## Fe3Os/a-HfO2 interface
r²SCAN with HSE06 band edges results
remark: a learned potential made the glass; doubtful
ΦBp: 3.60 eV

## MgCr3N4 (Pm-3m, no. 221), (211) face
r²SCAN results
surface energy σ: 2.3 J/m²

## TiIrGa2 (Cmcm, no. 63)
r²SCAN results
mean atomic volume: 16 Å^3/atom

## Ba3Y2MoO9 (P-3m1)
r²SCAN results
nearest-neighbour Mo–O distance: 1.93 angstrom
nearest-neighbour Y–O distance: 2.15 angstrom
nearest-neighbour Ba–O distance: 2.90 angstrom

## Fe3Ni (Immm, no. 71)
r²SCAN results
Vzz at the Ni nucleus: 0.81 ×10²¹ V/m²
Ni-site field-gradient asymmetry parameter: 0.64
magnitude of CQ(Ni): 3.16 MHz
highest-frequency Ni NQR line: 1.69 MHz

## hexagonal La2O3 (P-3m1, no. 164), (Al(La) + Al(La)) complex
PBE0 results
remark: some electrons of Al_La–Al_La(-2) may be the host's own
transition level ε(0/2-) measured from the VBM: 5.36 eV

## InGa3(BO3)4 (R32, no. 155), gap: G0W0
G₀W₀@r²SCAN results
calculated G0W0 direct quasiparticle gap: 5.64 eV

## Na2Ca3PuS6 (C2/m)
r²SCAN results
VBM offset between the two spin channels: 0.51 eV
opposite-spin CBM relative to the overall CBM: 1.18 eV